{"compound": "CuAu5", "space_group": "#12", "method": "DFT (PBEsol)", "unit-cell volume (Z = 2) [Å³]": 193.7}
{"compound": "CrB-type vanadium monoboride", "space_group": "#63", "method": "PET-OMat-S (machine-learned potential)", "unit-cell volume [Å³]": 72.91, "number of atoms in the cell": 8}